UPtCsTe3 (Cmcm) by r2SCAN+rVV10 → theoretical VBM–CBM gap 0.00 eV
PbGe2I6 (R-3m) by HSE06 → theoretical VBM–CBM gap 2.54 eV
Bi2NdK3Se6 (C2/m) by HSE06 (remark: 4f levels left out) → theoretical VBM–CBM gap 2.61 eV
SnGeS2Se2 (Cm) by AK13 → theoretical VBM–CBM gap 1.17 eV
Eu3Ge5 (Cmcm) by r2SCAN → theoretical VBM–CBM gap 0.00 eV
InPt2U (I4/mmm), biaxial ε∥ = +3%, (001) plane by OFR2 → theoretical VBM–CBM gap 0.00 eV
Al5GaSbAs5 (P3m1), biaxial ε∥ = -3%, (0001) plane by evGW0@r2SCAN → theoretical VBM–CBM gap 1.09 eV
NbAu4 (I4/m), (110) surface, 13.5 Å film by HSE06 → theoretical VBM–CBM gap 0.00 eV
IrCoNb2Si2 (P-4m2), 2/2 SL by GW (G₀W₀@HSE06) → theoretical VBM–CBM gap 0.83 eV
Ni14VGe (P4/mmm) by r2SCAN → theoretical VBM–CBM gap 0.00 eV
In3Si23 (Pm-3n) by r2SCAN → theoretical VBM–CBM gap 0.00 eV
Co2BaCl6 (P-31m) by PBEsol+DMFT → theoretical VBM–CBM gap 4.86 eV